Computed values

crystal  space group  functional  result
AgC₆F₅  No. 63  r2SCAN+rVV10  gap slope with pressure -48.3 meV/GPa; calculated gap slope with log volume 0.98 eV; calculated least direct gap slope with log volume 0.15 eV; hydrostatic bulk modulus 20.3 GPa
C14H10O2  P-1  r2SCAN+rVV10 shifted to the HSE06 gap  refractive index at long wavelengths 1.91; electronic permittivity 3.65; refractive index at 589 nm 2.01; birefringence at long wavelengths 0.533; birefringence at 589 nm 0.633; Abbe number 11